| formula | space group | theory | result |
|---|---|---|---|
| K3LuBrCl5 | P1 | DFT-HSE06 | unit cell volume 335.5 Å³; number of atoms in the cell 10 |
| SrMg4 | I4/mmm | DFT-r2SCAN | unit cell volume 298.4 Å³; number of formula units Z 2; volume per atom 29.84 Å³ |
| SrLa2MnO6 | P21/m | r2SCAN+U | unit cell volume (Z = 8) 1083 Å³ |
| Ti2V2Au | I4/mmm | GAM | unit cell volume 157.8 Å³; number of formula units Z 2 |